First-principles data

compound  symmetry  system  theory  result
GeCl3  R-3  at 4 GPa  r2SCAN+D3(BJ)  median of the energy distribution of optical transitions 9.073 eV
BaAuF6  P-1, triclinic  -  r2SCAN  electric field gradient Vzz at Ba -9.47 ×10²¹ V/m²; EFG asymmetry parameter η at the Ba site 0.40; magnitude of CQ(Ba) 54.0 MHz; frequency of the uppermost Ba NQR line 27.7 MHz